DFT results

Task: estimate the PET-MAD-S 1.6+D3(BJ) (machine-learned potential) result for monoclinic Al3GaSe2S2 [Cm, monoclinic].
Answer: bulk modulus K 24 GPa

Q: What does r2SCAN meta-GGA give for orthorhombic Sc3HfCo4 [Pmmm, orthorhombic]?
A: The bulk modulus K is 115 GPa.